{"formula": "rhombohedral VS2", "sg": "R-3m", "xc": "r2SCAN+D3(BJ)-ATM", "volume [Å³ per atom]": 18}
{"formula": "rhombohedral AuPtLa2", "sg": "R-3m", "xc": "WC", "calculated band gap [eV]": 0.0}
{"formula": "NiRhF6", "sg": "P312", "xc": "r2SCAN+U", "electron mass (along c) [m_e]": 4.8}
{"formula": "tetragonal PdSc2Ge2", "sg": "P4/mbm", "xc": "r²SCAN", "absorption of a small sphere in water (400 to 700 nm) [μm²/μm³]": 14, "absorption of a small sphere in water (700 to 1350 nm) [μm²/μm³]": 6.1}
{"formula": "hexagonal Al3YC3", "sg": "P63/mmc", "xc": "HSE06 with spin–orbit coupling", "undoped Seebeck coefficient with scattering by density of states (300 K) [μV/K]": 322, "undoped Seebeck coefficient with scattering by density of states (600 K) [μV/K]": 124, "undoped Seebeck coefficient with scattering by density of states (900 K) [μV/K]": 44}
{"formula": "hexagonal ZnSc3C2", "sg": "P63/mmc", "xc": "r²SCAN", "plasma frequency [eV]": 3.25, "rms Fermi velocity [×10⁵ m/s]": 3.07, "resistivity times mean free path [×10⁻¹⁶ Ω m²]": 20.5, "lowest plasma frequency [eV]": 1.56, "highest plasma frequency [eV]": 3.83, "resistivity times mean free path along best axis [×10⁻¹⁶ Ω m²]": 16.2}
{"formula": "AuInI4", "sg": "I-4", "xc": "r2SCAN+rVV10", "mass that the first step gives off as I [%]": 15.5}
{"formula": "tetragonal CoTiLa", "sg": "P4/nmm", "xc": "r²SCAN", "remark": "metallic, and in good metals electrons carry most of the heat", "bulk over shear modulus": 3.24, "longitudinal sound speed [km/s]": 4.18, "transverse sound speed [km/s]": 1.95, "mean sound speed [km/s]": 2.20, "Debye temperature [K]": 242, "minimum lattice thermal conductivity [W/(m K)]": 0.62}
{"formula": "hexagonal Co3Ge", "sg": "P63/mmc", "xc": "r²SCAN", "plasma frequency [eV]": 4.89, "rms Fermi velocity [×10⁵ m/s]": 3.50, "resistivity times mean free path [×10⁻¹⁶ Ω m²]": 10.6, "lowest plasma frequency [eV]": 4.42, "highest plasma frequency [eV]": 5.71, "resistivity times mean free path along best axis [×10⁻¹⁶ Ω m²]": 8.29}
{"formula": "MoMnAl2", "sg": "P4mm", "xc": "r²SCAN", "interband ε2 (3 eV)": 29, "interband ε2 (5 eV)": 11}
{"formula": "orthorhombic VCs2Br4Cl2", "sg": "Fmmm", "xc": "r2SCAN+U+rVV10", "field gradient Vzz (Cs) [×10²¹ V/m²]": -2.05, "field gradient's asymmetry (Cs)": 0.41, "quadrupole coupling size (Cs) [MHz]": 0.170, "highest NQR line (Cs) [MHz]": 0.036, "field gradient Vzz (V) [×10²¹ V/m²]": 8.68, "field gradient's asymmetry (V)": 0.17}
{"formula": "chalcopyrite AlLiTe2", "case": "Al-site Si (SiAl)", "xc": "r2SCAN+rVV10 with HSE06 band edges", "zero phonon line (hole capture at charge 0) [eV]": 1.88, "relaxation energy (hole capture at charge 0) [eV]": 0.37, "mean phonon energy (hole capture at charge 0) [meV]": 24, "lower bound on the Huang Rhys factor (hole capture at charge 0)": 15.4, "classical barrier to nonradiative capture (hole capture at charge 0) [eV]": 1.54, "emission peak if radiative (hole capture at charge 0) [eV]": 1.51}
{"formula": "BaEuCd4", "sg": "P6/mmm", "xc": "r²SCAN", "states at the Fermi level per eV per atom of its element (Ba 5d)": 0.67, "states at the Fermi level per eV per atom of its element (Eu 5d)": 1.09, "states at the Fermi level per eV per atom of its element (Eu 4f)": 0.44, "states at the Fermi level per eV per atom of its element (Cd 4d)": 0.005}
{"formula": "tetragonal InMg2AgS4", "sg": "I-42m", "case": "Mg vacancy (VMg)", "xc": "r2SCAN with HSE06 band edges", "remark": "further charges may be stable", "unpaired electrons (charge +2)": 0.00, "unpaired electrons (charge 0)": 2, "unpaired electrons (charge -1)": 1, "unpaired electrons (charge -2)": 0.00}
{"formula": "cubic Co4Cu3CaO12", "sg": "Im-3", "xc": "r²SCAN", "shear modulus [GPa]": 112, "Young's modulus [GPa]": 289}
{"formula": "monoclinic Cr2CaSe4", "sg": "P2/m", "xc": "r²SCAN", "elastic constant (C46) [GPa]": 11.4}